Crystal, Space group, Functional, Optical absorption per unit volume of a small spherical particle in water between 400 and 700 nm [μm²/μm³], Optical absorption per unit volume of a small spherical particle in water between 700 and 1350 nm [μm²/μm³]
TaPt₆Cu₅, "Cmmm, #65", r2SCAN, 12, 4.5
Sc6SbAs2Se3, C2/m, r2SCAN, 13, 15
Ca2Rh4Sb3As, P-4m2, r2SCAN, 26, 6.6
Sc6CoGa2, P-62m, r2SCAN, 18, 5.9